BaAgAuSb<sub>2</sub> (I-4m2, tetragonal) by r2SCAN+rVV10 => unit cell volume 269.5 Å³, number of formula units Z 2
Ca<sub>2</sub>CuZn (P4/mmm, tetragonal) by DFT (r2SCAN) => unit cell volume (Z = 1) 92.80 Å³, volume per atom 23.20 Å³
RbAgZnO2 (I4mm) by N12 => unit cell volume (10 atoms) 188.0 Å³, volume per atom 18.80 Å³
Ag2ZrTeO6 (R-3) by r2SCAN+rVV10 => unit cell volume (hexagonal axes, 30 atoms) 365.4 Å³
Cs<sub>2</sub>Sc<sub>4</sub>O<sub>7</sub> (P-31m, trigonal) by r2SCAN+rVV10 => unit cell volume (Z = 1) 197.0 Å³, volume per atom 15.15 Å³
Sr<sub>2</sub>AuBi (I4/mmm, tetragonal) by r2SCAN+rVV10 => unit cell volume 499.5 Å³, number of atoms in the cell 16
LiBa<sub>2</sub>AgAs<sub>2</sub> (P-6m2, hexagonal) by PBE0-1/3 => unit cell volume 163.9 Å³, number of atoms in the cell 6
RbCl<sub>2</sub>F (P4/mmm, tetragonal) by r2SCAN+rVV10 => unit cell volume 104.4 Å³, number of atoms in the cell 4, volume per atom 26.10 Å³
Lu2NiPd (P4/mmm) by DFT (r2SCAN) => unit cell volume 150.2 Å³, number of atoms in the cell 8, volume per atom 18.77 Å³
C15 Laves phase BaPt<sub>2</sub> by MACE-MPA-0 (machine-learned potential) => unit cell volume (Z = 8) 530.8 Å³
MgLuNO (P4/mmm) by PET-OMAD-S (machine-learned potential) => unit cell volume 46.30 Å³, number of formula units Z 1
Pr<sub>3</sub>Ga<sub>3</sub>Ge<sub>2</sub>O<sub>10</sub>S<sub>3</sub> (P-62c, hexagonal) by revTPSS => unit cell volume (Z = 2) 658.1 Å³, volume per atom 15.67 Å³
HfTi<sub>3</sub>C<sub>4</sub> (Cmmm, orthorhombic) by LAK => unit cell volume (16 atoms) 175.7 Å³
Sr(NH<sub>3</sub>)<sub>2</sub>Te (Fddd, orthorhombic) by r2SCAN+rVV10 => unit cell volume 2355 Å³, number of formula units Z 16
Cu<sub>2</sub>ZnSnSeTe<sub>3</sub> (Cm, monoclinic) by HISS => unit cell volume (16 atoms) 434.6 Å³
Tl2VSCl5 (I4mm) by DFT (r2SCAN) => unit cell volume 457.8 Å³, number of atoms in the cell 18